PET-OMAD-S (machine-learned potential) gives O8Sn3W in No. 71 a bulk modulus of 146 GPa.